Calculated properties

r²SCAN+U predicts that tetragonal Ca3EuMn2O8 (space group #99) has a density of electronic states at εF of 0.41 per eV per atom.
r2SCAN meta-GGA predicts that orthorhombic Ti2CuSn (space group #63) has a calculated band-gap energy of 0.00 eV.
r2SCAN meta-GGA gives Sr3CuNb2O9 (space group C2/m) an electron effective mass for density of states calculations of 5.5 m₀, an effective density of states in the conduction band at room temperature of 3.3e+20 cm^-3, an energy offset of the next same-spin conduction band of 0.98 eV, a valence-band hole effective mass of 1.7 m₀, a hole DOS effective mass of 4.4 m₀ and a Nv at room temperature of 2.3e+20 cm^-3.
r²SCAN+SOC gives tetragonal BaScSe2F (space group #123) an intrinsic carrier concentration at 600 K of 1.3e+14 cm^-3 and an intrinsic carrier concentration at 900 K of 1.8e+16 cm^-3.
r²SCAN+rVV10 gives triclinic TeS2O8 (space group #2) a mean atomic volume of 13.0 Å^3/atom.
r2SCAN meta-GGA predicts that hexagonal HfPdAl (space group #190) has a plasma frequency ωp of 2.03 eV, a root mean square (RMS) electron velocity on the Fermi surface of 2.54 ×10⁵ m/s, a bulk resistivity × electron mean free path of 33.7 ×10⁻¹⁶ Ω m², a minimum plasma frequency of 1.22 eV, an ωp,max of 3.07 eV and a resistivity–mean free path product along the best axis of 16.4 ×10⁻¹⁶ Ω m².
DFT (PBEsol) gives tetragonal Li2HgI4 (space group #121) (0.5 GPa) a lowest Γ-point phonon frequency excluding acoustic modes (imaginary reported as negative) of 34.73 cm-1, an average ε∞ of 4.603 and an orientationally averaged refractive index in the long-wavelength limit of 2.146.
r2SCAN meta-GGA predicts that a statistically disordered mixed crystal of Gd1.75La0.25Sn2O7 (space group #227) has an alloy mixing energy E_mix of 0.7 meV/atom, a solid-solution interaction parameter W of 0.036 eV per shared site, a net magnetic spin moment μ_spin of 0.00 Bohr magnetons per atom, a mass density of 7.55 g/cm3 and a departure of the cell volume from Vegard's law (positive if larger) of 0.0 %.
HSE06 hybrid DFT predicts that Cd4TeS3 (space group Pmn21) has a calculated smallest direct gap of 1.93 eV.
PBE0 gives CO2 (space group P42/mnm) (at 6 GPa) (remark: doubtful: the step to a band edge, which was taken from another method's bands, may not hold here) a calculated band-gap energy of 9.35 eV.
r²SCAN+U+rVV10 predicts that orthorhombic Tl3WBr8 (space group #36) has a heat of formation of -0.71 eV per atom.
r²SCAN+rVV10 predicts that Ga (010) on zircon-type YVO4 (110) has an equilibrium interface separation deq of 1.54 Å.
r²SCAN+rVV10 predicts that orthorhombic La3PSe2 (space group #71) has a calculated band-gap energy of 0.00 eV.
r2SCAN meta-GGA predicts that tetragonal La2IrGa10 (space group #139) has a 400–700 nm absorption cross section per volume of a sphere in water in the small-particle limit of 12 μm²/μm³ and a 700–1350 nm absorption cross section per volume of a sphere in water in the small-particle limit of 4.4 μm²/μm³.
EV93 gives ScNbO4 (space group C2/m) an effective mass of electrons of 1.09 m₀.
r2SCAN meta-GGA gives Co5As2 (space group P63cm) a density of electronic states at εF of 0.65 per eV per atom.